Computed values

Formula, Space group, Method, Result
V6CoNi, "Pm-3, no. 200", r²SCAN, mean Bader charge (V) 0.52 e; mean Bader charge (Co) -1.62 e; mean Bader charge (Ni) -1.53 e
La3Pt2B2N3, "I4/mmm, no. 139", r²SCAN, mean Bader charge (La) 1.77 e; mean Bader charge (Pt) -0.65 e; mean Bader charge (B) 0.97 e; mean Bader charge (N) -1.99 e
CrCl2, "Pnnm, no. 58", r2SCAN+U, mean Bader charge (Cr) 1.38 e; mean Bader charge (Cl) -0.69 e
Sc5ZnAl4, P4/mmm, r²SCAN, mean Bader charge (Sc) 1.31 e; mean Bader charge (Zn) -1.35 e; mean Bader charge (Al) -1.31 e